Calculated properties

- tetragonal Ba₂OTe (P4/nmm): a thermal average over PBEsol's bands (fitted to HSE06's, with spin-orbit coupling) holes' conductivity mass on HSE06's bands 0.959 mₑ